First-principles data

With vdW-DF, we obtain for HgSeSnTe (P63mc, hexagonal) a volume of the unit cell of 304.7 Å³ and a number of formula units Z of 2.
Calculations on KRhTe2 (R-3m, rhombohedral) with DFT (PBEsol) yield a volume of the unit cell (hexagonal axes) of 328.4 Å³, a number of formula units Z of 3 and a volume per atom of 27.37 Å³.
With rigid-ion Morse (force field), we obtain for CoTiO3 (R-3) a volume of the unit cell (hexagonal axes, Z = 6) of 318.0 Å³ and a volume per atom of 10.60 Å³.
Calculations on Sn2P2Se6 (C2/m) with optB86b-vdW yield a volume of the unit cell of 561.2 Å³ and a number of formula units Z of 2.
Calculations on Al5FeMn4 (P4/mmm, tetragonal) with r2SCAN meta-GGA (remark: doubtful: it relaxed to a cell whose proportions differ from the given one's by over 8%) yield a volume of the unit cell of 132.5 Å³ and a number of atoms in the cell of 10.
With BLYP, we obtain for La2NP (P4/mmm, tetragonal) a volume of the unit cell of 98.76 Å³, a number of atoms in the cell of 4 and a volume per atom of 24.69 Å³.
With r2SCAN meta-GGA, we obtain for RaSb2O6 (P-31m) a volume of the unit cell (9 atoms) of 147.9 Å³.
Calculations on OTa3 (R-3c, rhombohedral) with r2SCAN meta-GGA yield a volume of the unit cell (hexagonal axes) of 353.3 Å³ and a number of formula units Z of 6.
Calculations on AgGa3As2Se2 (P-4m2) with PET-OMAD-S (machine-learned potential) yield a volume of the unit cell of 188.4 Å³, a number of atoms in the cell of 8 and a volume per atom of 23.55 Å³.
With r2SCAN meta-GGA, we obtain for CN4Nb4 (I4/m, tetragonal) a volume of the unit cell of 208.6 Å³ and a number of atoms in the cell of 18.
Calculations on BaAgS2 (Cmcm) with DFT-LDA yield a volume of the unit cell of 396.9 Å³ and a number of atoms in the cell of 16.
Calculations on Pb2Pt3STe (R3m, rhombohedral) with DFT (PBE) yield a volume of the unit cell (hexagonal axes, 21 atoms) of 500.4 Å³.
Calculations on CNTaZr (P4/mmm, tetragonal) with r2SCAN meta-GGA yield a volume of the unit cell of 46.36 Å³ and a number of formula units Z of 1.
Calculations on CaLaPtSi (Pm, monoclinic) with r2SCAN meta-GGA yield a volume of the unit cell of 200.6 Å³ and a number of formula units Z of 2.
Calculations on BaCa2Zn11 (Immm, orthorhombic) with SG4 yield a volume of the unit cell (28 atoms) of 519.0 Å³.
With r2SCAN meta-GGA, we obtain for Al2InSc2 (P4/mbm, tetragonal) a volume of the unit cell (Z = 2) of 205.9 Å³ and a volume per atom of 20.59 Å³.
Calculations on YAlN2 (C2/m) with DFT (PBEsol) yield a volume of the unit cell of 290.4 Å³ and a number of atoms in the cell of 24.
Calculations on Al2CuMo (P4/mmm, tetragonal) with DFT (PBEsol) yield a volume of the unit cell of 55.79 Å³, a number of atoms in the cell of 4 and a volume per atom of 13.95 Å³.
Calculations on mercury tungstate (HgWO4) (C2/c, monoclinic) with DFT (PBEsol) yield a volume of the unit cell of 325.1 Å³ and a number of formula units Z of 4.
Calculations on Au7Co (Fm-3m, cubic) with MACE-MPA-0 (machine-learned potential) (remark: not the ground state) yield a volume of the unit cell (32 atoms) of 556.7 Å³.
With r2SCAN meta-GGA, we obtain for Ti3CuIn (C2/m) a volume of the unit cell of 339.2 Å³ and a number of formula units Z of 4.
Calculations on Cu2Ga2YZr (P-6m2, hexagonal) with r2SCAN-L yield a volume of the unit cell of 107.5 Å³ and a number of formula units Z of 1.
Calculations on In2O5Sr3Te (P4/mmm, tetragonal) with SevenNet-l3i5 (machine-learned potential) yield a volume of the unit cell of 208.0 Å³, a number of formula units Z of 1 and a volume per atom of 18.91 Å³.
Calculations on AlAs4B3 (Amm2, orthorhombic) with DFT (PBEsol) yield a volume of the unit cell (16 atoms) of 255.1 Å³.
Calculations on Cs2Se5 (C2/m, monoclinic) with r2SCAN+rVV10 yield a volume of the unit cell of 468.6 Å³, a number of formula units Z of 2 and a volume per atom of 33.47 Å³.
Calculations on Zr4TiNb3Ge4 (I-42m) with r2SCAN meta-GGA yield a volume of the unit cell (24 atoms) of 444.7 Å³.
Calculations on Ba2Pd4Sn3 (Cmce) with r2SCAN meta-GGA yield a volume of the unit cell of 840.2 Å³ and a number of formula units Z of 4.
With MACE-MPA-0 (machine-learned potential), we obtain for AgCu3O4 (Pmmm, orthorhombic) a volume of the unit cell of 96.01 Å³ and a number of atoms in the cell of 8.
Calculations on AlInN4Sc2 (R-3m, rhombohedral) with DFT (PBEsol) yield a volume of the unit cell (hexagonal axes) of 259.3 Å³, a number of atoms in the cell of 24 and a volume per atom of 10.80 Å³.
Calculations on TiV4Zr (F-43m, cubic) with PET-OMat-S (machine-learned potential) yield a volume of the unit cell of 378.3 Å³, a number of atoms in the cell of 24 and a volume per atom of 15.76 Å³.
Calculations on Cd3Ga2O8Sn (Cm, monoclinic) with MACE-MPA-0 (machine-learned potential) yield a volume of the unit cell (Z = 2) of 374.2 Å³ and a volume per atom of 13.37 Å³.
Calculations on LaYPt2B2N2 (P4mm) with PET-OMat-S (machine-learned potential) yield a volume of the unit cell of 111.8 Å³, a number of formula units Z of 1 and a volume per atom of 13.98 Å³.